With r2SCAN with HSE06 band edges, we obtain for a holmium-for-aluminum substitution (Ho(Al)) in Al1 F3 [Cmcm, no. 63] (site 8d at 0.25 0.25 0) a zero-phonon energy for electron capture at a centre of charge +1 of 8.19 eV, a lattice reorganization energy λ (e⁻ capture, initial q = +1) of 2.55 eV, a mean energy of the phonons coupled to electron capture by a center of charge +1 of 58 meV, a lower bound on the HR factor for electron capture at charge +1 of 44.4, a classical electron capture barrier ΔEb (initial charge +1) of 3.10 eV and a peak photon energy emitted if electron capture by the +1 charge state is radiative of 5.63 eV.
Calculations on C21H15NS2 [P-1, no. 2] with r2SCAN+rVV10 yield an energy above the ground-state hull of 193 meV per atom, a cohesion energy of 5.29 eV atom⁻¹ and a theoretical density of 1.42 g cm⁻³.
Calculations on electrons in Ca1 O6 Pt1 Sr3 [R-3c, no. 167] with r2SCAN + spin-orbit coupling yield a Seebeck coefficient S at T = 900 K and doping concentration 1e+18 cm⁻³ of -854 uV/K, a Seebeck coefficient S at T = 900 K and doping concentration 1e+19 cm⁻³ of -656 uV/K, a Seebeck coefficient S at T = 900 K and doping concentration 1e+20 cm⁻³ of -457 uV/K and a Seebeck coefficient S at T = 900 K and doping concentration 1e+21 cm⁻³ of -257 uV/K.
With DFT-r2SCAN, we obtain for Sc3GeB [Pm-3m] a shear modulus of 77 GPa and a modulus of elasticity of 179 GPa.